Formula, Symmetry, System, Method, Remark, Result
Sc-Ag-Bi compound Sc6Ag5Bi, Immm, -, r²SCAN, -, rigidity modulus 28.3 GPa; modulus of elasticity 76.1 GPa; Poisson's ratio (μ) 0.35; mass per unit volume 6.78 g/cm^3; modulus of hydrostatic compression 82.8 GPa; elastic anisotropy (universal index) 1.5
non-crystalline Hf33.33O66.67 (at.%), -, Pt at the Hf position, HSE06, this method missed its lab check; a learned potential made the glass, σ[ε_vert(-3→-2) − E_VBM] over sites 0.50 eV; σ[ε_vert(-3→-4) − E_VBM] over sites 0.50 eV; σ[ε_vert(-4→-3) − E_VBM] over sites 0.26 eV
Ba2Pd4Si3, Cmce, -, r²SCAN, -, interband contribution to ε2 at 0.5 eV 54; interband contribution to ε2 at 0.75 eV 34; interband contribution to ε2 at 1 eV 23; interband contribution to ε2 at 1.25 eV 22; interband contribution to ε2 at 1.5 eV 20; interband contribution to ε2 at 2 eV 17
niobium iron boride (Nb2FeB2), P4/mbm, -, r²SCAN, -, elastic stiffness constant C11 416 GPa; elastic stiffness constant C12 137 GPa; elastic stiffness constant C13 176 GPa; elastic stiffness constant C33 421 GPa; elastic stiffness constant C44 218 GPa; elastic stiffness constant C66 185 GPa